Calculated properties

Hg5S4Te (I-4); r²SCAN; unit-cell volume (20 atoms): 554.0 Å³